DFT results

Cr₆FeMn₅N₁₂ [P4mm, No. 99] | DFT-r2SCAN | conventional cell volume 217.0 Å³ | number of atoms in the cell 24 | volume per atom 9.040 Å³